## MgTe9 (C2)
r²SCAN+rVV10 results
energy of formation: -0.18 eV/atom

## Y2SiS (I4_1/amd)
r²SCAN results
volume: 23.3 Å³/atom

## orthorhombic calcium titanium oxide, ion: O, by: vacancy, directions: 3
r²SCAN (on a learned potential's structures, which DFT didn't relax again where its forces were small, with any size correction from that potential's own relaxations) results
remark: here with no correction for the supercell's size
migration barrier for O by vacancies in all three directions: 0.41 eV

## manganese palladium platinum oxide MnPd2PtO6 (Cmmm)
PBEsol results
energy of formation: -0.75 eV/atom